Crystal  Space group  Method  Magnetic moment per formula unit [μB]
P2Sr2Ta  #12  r²SCAN  0.00